First-principles data

Within r²SCAN with HSE06 band edges, Ge vacancy in titanite-type CaGe2O5 (space group C2/c) (site 4e at 0 0.69 0.25, in the growth that favours it most) is found to have a formation energy with Fermi level at valence band top (charge -2) of 10.43 eV, a formation energy with Fermi level at valence band top (charge -3) of 13.26 eV and a formation energy with Fermi level at valence band top (charge -4) of 16.54 eV.

Within r²SCAN+rVV10, a Sb2TeSe2(0001) slab (space group R-3m, No. 166) (Se-terminated, with Sb beneath) is found to have a surface energy of 0.16 J/m2.

Within HSEsol, NdWN3 (space group Pna21) is found to have a density of 10.02 g/cm³ and an energy above competing phases of -64 meV/atom.

La4C2Br5 (space group Immm, No. 71) was studied in r²SCAN+rVV10, where its shear modulus equals 18.8 GPa, its Young's modulus equals 48.3 GPa, its Poisson ratio equals 0.28, its density equals 5.43 g/cm³, its hydrostatic bulk modulus equals 36.8 GPa and its universal anisotropy index equals 2.5.

Within DFT-r2SCAN, Co5RhIr4 (space group P-1, No. 2) is found to have a sizes of spin moments (with spin-orbit coupling, Co) of 2.05 μB.

Hf2Si on SiGe(001) was studied in r²SCAN with HSE06 band edges, where its electron barrier equals 0.53 eV and its hole barrier equals 0.50 eV.

Y3Tl5 (space group Cmcm, No. 63) was studied in DFT-r2SCAN, where its width of hyperbolic range equals 0.00 eV and its mean interband ε2 from 800 to 2500 nm equals 45.

Within r²SCAN+U, RaMn2Cm2O7 (space group I4/mmm, No. 139) is found to have a volume of 13.2 Å³/atom.

N_i in La2Ga6Al (space group P-3m1, No. 164) was studied in DFT-r2SCAN, where its binding energy of one added N atom equals 0.29 eV, its volume that one added N atom takes up equals 8.9 Å³ and its change of the cell's net moment with one N atom added equals 0.00 μB.

PrYAl6 (space group P-6m2, No. 187) was studied in DFT-r2SCAN, where its bulk modulus equals 71 GPa.

Cs2TlInCl4 (space group P2/m) was studied in r²SCAN+rVV10, where its energy above hull equals 91 meV/atom, its cohesive energy equals 3.14 eV/atom, its density equals 4.15 g/cm³ and its formation energy with spin-orbit coupling equals -1.638 eV/atom.

MgLa2TiO6 (space group P21/c, No. 14) was studied in r²SCAN+rVV10 (remark: doubtful: it includes the strain energy of another functional's geometry), where its formation energy equals -3.64 eV/atom.